First-principles data

Formula, Symmetry, Method, C_abs/V of a small sphere in water (400–700 nm) [μm²/μm³], C_abs/V of a small sphere in water (700–1350 nm) [μm²/μm³]
Sr₂CaRh₄As₃, P4̄m2, r2SCAN, 17, 6.7